compound & symmetry & method & remark & result \\
\hline
Au2Mg & I4/mmm & LAK & - & unit-cell volume (6 atoms) 111.8 Å³ \\
FrRuCl6 & R-3 & DFT-HSE06 & not the ground state & unit-cell volume (hexagonal axes, 24 atoms) 772.7 Å³ \\
CsI3 & Pnma & DFT-r2SCAN & - & unit-cell volume (16 atoms) 799.8 Å³ \\
BaSrCdSb2 & Cmc21 & r2SCAN+rVV10 & - & unit-cell volume (Z = 4) 700.0 Å³ \\
Ca2ZnN2 (calcium zinc nitride) & No. 139 & DFT-HSE06 & - & unit-cell volume 160.6 Å³; number of formula units Z 2 \\
Sr3Sb2O & No. 63 & r2SCAN+rVV10 & - & unit-cell volume 702.5 Å³; number of atoms in the cell 24 \\
Pd3AgAuIn & P3m1 & DFT-PBEsol & - & unit-cell volume (Z = 1) 96.76 Å³; volume per atom 16.13 Å³ \\
AgCoPdSn intermetallic & No. 6 & PET-OMat-S (machine-learned potential) & - & unit-cell volume (8 atoms) 131.0 Å³ \\